Simulation summary

Calculations on Ge1 K2 Te4(210) surface (#14) with DFT (r2SCAN) yield a surface energy γ of 0.14 J/m^2.

Calculations on orthorhombic Y2W3O12 with DFT (r2SCAN) yield a mean Y on-site force constant of 225 N/m, a mean W on-site force constant of 1101 N/m and a mean O on-site force constant of 281 N/m.

Calculations on Ir1 O8 Ru3 (#71) with DFT (r2SCAN) yield a ∂Pa/∂T at constant strain at 300 K of 2.9 MPa/K, a temperature derivative of thermal pressure in the b direction at 300 K of 3.5 MPa/K and a temperature derivative of thermal pressure in the c direction at 300 K of 3.7 MPa/K.

With r2SCAN+rVV10, we obtain for F-43m ZnSe(110) on Fd-3m Ge(110) a work of separation of 1.53 J/m^2, a minimum film–substrate interatomic distance of 2.40 angstrom and an interfacial dipole of -0.10 eV.

Calculations on rock salt EuTe (#225) with r2SCAN+rVV10 yield a Eu-5d N(EF) per eV per Eu atom of 0.041, a Eu-4f N(EF) per eV per Eu atom of 0.33, a Te-5s N(EF) per eV per Te atom of 0.00 and a Te-5p N(EF) per eV per Te atom of 0.028.

Calculations on the 121Sb Mössbauer spectrum of SrRh2SnSb (P4/nmm) with DFT (r2SCAN) yield an antimony isomer shift referenced to InSb of 1.24 mm/s, a quadrupole coupling eQV_zz at the Sb site of 8.04 mm/s, an EFG tensor eigenvalue Vzz for Sb of -18.3 ×10²¹ V/m² and an EFG asymmetry parameter η at the Sb site of 0.00.

Calculations on the Mg(0001)–ML Sb2Te3 interface with r2SCAN+rVV10 with HSE06 band edges (remark: this method failed a lab check: a barrier's change between two contacts, against spectra) yield an n-type Schottky barrier of -0.417 eV and a p-type Schottky barrier of 1.151 eV.

With r2SCAN+rVV10, we obtain for MnAl(201) on top of Ta3N5(001) a shortest distance across the interface of 1.91 angstrom and an interfacial dipole of 0.98 eV.

With r2SCAN and r2SCAN+rVV10, we obtain for Ag1 Ga1 Sn1 Te4 (#82) (remark: signs depend on the cell's orientation) an electronic contribution to the electro-optic coefficient r41 of -6.83 pm/V, an electronic contribution to the electro-optic coefficient r63 of -7.11 pm/V, an electronic contribution to the electro-optic coefficient r51 of 2.16 pm/V and an electronic contribution to the electro-optic coefficient r13 of 2.25 pm/V.

Calculations on Hg2 Mg1 Se3 (#44) (temperature: 300) with Boltzmann equation in the hybrid HSE06 yield an orientationally averaged κph at T = 300 K from the BTE with HSE06 force constants of 1.20 W/m·K, a smallest principal value of the HSE06 BTE lattice thermal conductivity tensor at 300 K of 0.79 W/m·K, a lattice thermal conductivity anisotropy ratio κ_max/κ_min at 300 K (BTE, HSE06) of 2.00, a HSE06 mean relative line width of the phonon modes at 300 K from the Peierls-Boltzmann equation of 5.30 % and a HSE06 BTE fraction of phonon thermal conductivity arising from intermode tunneling at 300 K of 7.00 %.

Calculations on L12 PtCo3 with EAM (force field) yield a lowest ω_opt(Γ) (< 0 if imaginary) of 150.4 cm^-1.

Calculations on Ge1 La2 Ni2 Si1 (#187) with DFT (r2SCAN) yield a free-carrier plasma energy without interband screening of 4.12 eV, a lowest of the three principal unscreened plasma energies of 2.23 eV, a ħω of the lowest plasmon of 13.51 eV, a plasmonic quality factor −ε1/ε2 at 633 nm of 0.07, a fraction of incident sunlight absorbed by an opaque specimen of 42 % and a daylight transmission at 10 nm thickness of 38 %.